Simulation summary

| Formula | Symmetry | Functional | Real dielectric function ε_1(633 nm) | Imaginary permittivity ε″ at 633 nm |
|---|---|---|---|---|
| AuCuBa2P2 | P-6m2 | r²SCAN+rVV10 | 15 | 11 |
| Ag2NaCl4 | Imma | r²SCAN+rVV10 | 1.5 | 1.1 |
| Zn5Pd7Y | Imm2 | r2SCAN meta-GGA | -5.0 | 18 |
| SnGa2Ag | C2/c | r2SCAN meta-GGA | -30 | 24 |
| IrMg2Li | Fm-3m | r2SCAN meta-GGA | -12 | 19 |
| GaNi3La4 | Pmm2 | r2SCAN meta-GGA | -2.4 | 20 |
| AgScY2 | Imm2 | r2SCAN meta-GGA | -0.12 | 13 |
| Hf2Ru5B4 | Pbam | r2SCAN meta-GGA | 18 | 19 |
| Zn3PtCa2 | P63/mmc | r2SCAN meta-GGA | -6.0 | 17 |
| Ca2Ag4Zn3Al | P-4m2 | r2SCAN meta-GGA | -19 | 8.5 |
| Nb6MoCo | I4/mmm | r2SCAN meta-GGA | -7.6 | 30 |
| Al3MnY2 | P63/mmc | r2SCAN meta-GGA | -0.19 | 22 |
| ZnWTi2 | P4/mmm | r2SCAN meta-GGA | 5.4 | 22 |
| PtIr2Rh9 | P4/mmm | r2SCAN meta-GGA | -37 | 34 |
| Au4Ca5 | P21/c | r2SCAN meta-GGA | -12 | 10 |
| Ta4GeB | P4/mcc | r2SCAN meta-GGA | 6.9 | 24 |
| Ca4Ir7As6 | Im-3m | r2SCAN meta-GGA | 4.3 | 19 |
| Ni6VMg | P4/mmm | r2SCAN meta-GGA | -16 | 41 |
| TiPd4Au2 | C2/m | r2SCAN meta-GGA | -0.25 | 44 |
| GaZn7Cu5 | Imm2 | r2SCAN meta-GGA | -31 | 27 |
| Y2NiAg | Amm2 | r2SCAN meta-GGA | -5.0 | 18 |
| InZn2Au4Mg | R-3m | r2SCAN meta-GGA | -23 | 22 |
| Ni2TmP2 | I4/mmm | r2SCAN meta-GGA | 1.3 | 13 |
| Ir2RhMg | Imma | r2SCAN meta-GGA | -22 | 26 |